r2SCAN predicts that rhombohedral Gd1 O1 P1 Zn1 (space group R-3m, #166) has a magnitude of e²qQ/h at the Zn site of 9.60 MHz, a position of the highest-frequency peak in the zinc NQR spectrum of 2.88 MHz, an electric field gradient V_zz at P of 0.38 ×10²¹ V/m², an asymmetry parameter of the electric field gradient at P of 0.03, an electric field gradient V_zz at O of -1.54 ×10²¹ V/m² and an asymmetry parameter of the electric field gradient at O of 0.01.
r2SCAN predicts that tetragonal H4 In1 Rb1 (space group I4₁/a, #88) has a magnitude of e²qQ/h at the In site of 45.9 MHz, a position of the highest-frequency peak in the indium NQR spectrum of 7.64 MHz, an electric field gradient V_zz at H of 0.82 ×10²¹ V/m², an asymmetry parameter of the electric field gradient at H of 0.08, a magnitude of e²qQ/h at the H site of 0.057 MHz and a position of the highest-frequency peak in the hydrogen NQR spectrum of 0.044 MHz.
r2SCAN+rVV10 predicts that orthorhombic Br2 I1 Na3 (space group Immm, #71) has a magnitude of e²qQ/h at the Br site of 7.59 MHz and a position of the highest-frequency peak in the bromine NQR spectrum of 3.97 MHz.
r2SCAN predicts that orthorhombic K1 O8 Sb1 V2 (space group Pnma, #62) has a magnitude of e²qQ/h at the Sb site of 11.6 MHz and a position of the highest-frequency peak in the antimony NQR spectrum of 3.49 MHz.
r2SCAN predicts that Am2MoN4 (space group Fddd) has a magnitude of e²qQ/h at the N site of 0.901 MHz and a position of the highest-frequency peak in the nitrogen NQR spectrum of 0.787 MHz.
r2SCAN predicts that hexagonal Al1 Ga1 Yb1 (space group P6₃/mmc, #194) has a magnitude of e²qQ/h at the Al site of 8.72 MHz and a position of the highest-frequency peak in the aluminum NQR spectrum of 2.62 MHz.
r2SCAN gives hexagonal Ge1 Pd2 Sr1 (space group P6₃/mmc, #194) a magnitude of e²qQ/h at the Pd site of 140 MHz, a position of the highest-frequency peak in the palladium NQR spectrum of 42.0 MHz, an electric field gradient V_zz at Ge of 9.41 ×10²¹ V/m², an asymmetry parameter of the electric field gradient at Ge of 0.00, a magnitude of e²qQ/h at the Ge site of 44.6 MHz and a position of the highest-frequency peak in the germanium NQR spectrum of 7.43 MHz.
r2SCAN predicts that rhombohedral B6 Rh12 Sr1 (space group R-3m, #166) has a magnitude of e²qQ/h at the B site of 0.562 MHz and a position of the highest-frequency peak in the boron NQR spectrum of 0.307 MHz.
r2SCAN gives tetragonal Ru1 Ta1 V1 (space group P4/nmm, #129) a magnitude of e²qQ/h at the V site of 0.158 MHz, a position of the highest-frequency peak in the vanadium NQR spectrum of 0.034 MHz, an electric field gradient V_zz at Ru of -1.79 ×10²¹ V/m², an asymmetry parameter of the electric field gradient at Ru of 0.00, a magnitude of e²qQ/h at the Ru site of 19.9 MHz and a position of the highest-frequency peak in the ruthenium NQR spectrum of 5.97 MHz.
r2SCAN+rVV10 gives SrZn2Bi2 (space group I4/mmm) a magnitude of e²qQ/h at the Zn site of 16.9 MHz, a position of the highest-frequency peak in the zinc NQR spectrum of 5.06 MHz, an electric field gradient V_zz at Bi of -52.6 ×10²¹ V/m², an asymmetry parameter of the electric field gradient at Bi of 0.00, a magnitude of e²qQ/h at the Bi site of 536 MHz and a position of the highest-frequency peak in the bismuth NQR spectrum of 89.4 MHz.
r2SCAN predicts that monoclinic Au7 Ca2 Ga2 (space group C2/m, #12) has a magnitude of e²qQ/h at the Ga site of 41.2 MHz and a position of the highest-frequency peak in the gallium NQR spectrum of 20.6 MHz.
r2SCAN gives orthorhombic Co1 Ir1 Mn1 Ta1 (space group Pmmm, #47) a magnitude of e²qQ/h at the Mn site of 15.6 MHz, a position of the highest-frequency peak in the manganese NQR spectrum of 4.56 MHz, an electric field gradient V_zz at Co of 1.20 ×10²¹ V/m², a magnitude of e²qQ/h at the Co site of 12.2 MHz and a position of the highest-frequency peak in the cobalt NQR spectrum of 2.59 MHz.
r2SCAN+rVV10 predicts that orthorhombic As1 La3 Sb1 (space group Pnma, #62) has a magnitude of e²qQ/h at the As site of 32.5 MHz and a position of the highest-frequency peak in the arsenic NQR spectrum of 16.3 MHz.
r2SCAN predicts that hexagonal Cm(OH)₃ (space group P6₃/m, #176) has a magnitude of e²qQ/h at the H site of 0.313 MHz and a position of the highest-frequency peak in the hydrogen NQR spectrum of 0.236 MHz.
r2SCAN predicts that tetragonal Ac1 Ag2 Ge2 (space group I4/mmm, #139) has a magnitude of e²qQ/h at the Ge site of 31.5 MHz and a position of the highest-frequency peak in the germanium NQR spectrum of 5.25 MHz.
r2SCAN gives monoclinic Ba2 Ca1 F8 (space group Cm, #8) a magnitude of e²qQ/h at the Ca site of 2.42 MHz and a position of the highest-frequency peak in the calcium NQR spectrum of 0.497 MHz.
r2SCAN+rVV10 predicts that orthorhombic Ac1 Cs1 Mn1 Se3 (space group Cmcm, #63) has a magnitude of e²qQ/h at the Mn site of 33.5 MHz, a position of the highest-frequency peak in the manganese NQR spectrum of 9.90 MHz, an electric field gradient V_zz at Ac of 17.9 ×10²¹ V/m² and an asymmetry parameter of the electric field gradient at Ac of 0.03.
r2SCAN+rVV10 predicts that Cs2OsBr2Cl4 (space group I4/mmm) has a magnitude of e²qQ/h at the Br site of 289 MHz, a position of the highest-frequency peak in the bromine NQR spectrum of 146 MHz, an electric field gradient V_zz at Cl of 17.3 ×10²¹ V/m², a magnitude of e²qQ/h at the Cl site of 34.2 MHz and a position of the highest-frequency peak in the chlorine NQR spectrum of 17.4 MHz.
r2SCAN gives orthorhombic Mo6 Ta1 V1 (space group Cmmm, #65) a magnitude of e²qQ/h at the V site of 0.731 MHz and a position of the highest-frequency peak in the vanadium NQR spectrum of 0.153 MHz.
r2SCAN gives La2Pd6Ge (space group R-3m) a magnitude of e²qQ/h at the Pd site of 166 MHz, a position of the highest-frequency peak in the palladium NQR spectrum of 45.6 MHz, an electric field gradient V_zz at Ge of -5.63 ×10²¹ V/m², an asymmetry parameter of the electric field gradient at Ge of 0.00, a magnitude of e²qQ/h at the Ge site of 26.7 MHz and a position of the highest-frequency peak in the germanium NQR spectrum of 4.44 MHz.
r2SCAN gives orthorhombic Ca1 Co1 Si2 (space group Cmcm, #63) a magnitude of e²qQ/h at the Co site of 34.8 MHz, a position of the highest-frequency peak in the cobalt NQR spectrum of 7.41 MHz, an electric field gradient V_zz at Si of 3.79 ×10²¹ V/m² and an asymmetry parameter of the electric field gradient at Si of 0.17.
r2SCAN predicts that trigonal Ba1 La1 Ni2 P2 (space group P-3m1, #164) has a magnitude of e²qQ/h at the La site of 31.3 MHz, a position of the highest-frequency peak in the lanthanum NQR spectrum of 6.70 MHz, an electric field gradient V_zz at Ni of 4.77 ×10²¹ V/m², an asymmetry parameter of the electric field gradient at Ni of 0.00, a magnitude of e²qQ/h at the Ni site of 18.7 MHz and a position of the highest-frequency peak in the nickel NQR spectrum of 9.33 MHz.
r2SCAN+rVV10 predicts that rhombohedral Fr1 H1 Tl1 (space group R-3m, #166) has a magnitude of e²qQ/h at the H site of 0.023 MHz and a position of the highest-frequency peak in the hydrogen NQR spectrum of 0.017 MHz.
r2SCAN+U predicts that monoclinic Ga1 O6 Sr2 U1 (space group P2₁/c, #14) has a magnitude of e²qQ/h at the Ga site of 1.07 MHz and a position of the highest-frequency peak in the gallium NQR spectrum of 0.574 MHz.